First-principles data

compound & symmetry & case & theory & relative coherence contribution to the lattice thermal conductivity at 300 K (BTE, machine-learned potential, mass of one element modified) [%] & four-phonon scattering fraction for heat-carrying phonons at 300 K (BTE, MLIP, one element's mass changed) [%] & mean free path Λ$_{50}$ at which the normalized cumulative κ$_{lat}$ reaches 0.5 (BTE with an ML potential, one element's mass modified, T = 300 K) [nm] & a-axis lattice thermal conductivity at 300 K (BTE, machine-learned potential, atomic mass of one element modified) [W/(m·K)] & BTE-calculated LTC along the b axis at 300 K using a machine-learned force field with one element assigned a different mass [W/(m·K)] & κ$_{lat}$,c (300 K, BTE, ML potential, mass substitution on one element) [W/(m·K)] \\
\hline
rhombohedral MgRh$_2$TiO$_6$ & R3 & temperature: 300, mass of: Rh, mass: 27.0 & Boltzmann equation in PET-MAD, on a structure that the potential relaxed and DFT didn't, with Rh's mass set to 27 & 2.89 & 3.3 & 60.1 & 13.46 & 13.46 & 13.53 \\